Computed values

## β-Ga1.75Al0.25O3/β-Al1.25In0.5Ga0.25O3 interface on a (010) β-Ga1.75Al0.25O3 substrate
a dielectric-dependent hybrid + spin-orbit coupling results
remark: this method failed a lab check: barrier for holes
valence band lineup (β-Ga1.75Al0.25O3 measured from β-Al1.25In0.5Ga0.25O3): 0.155 eV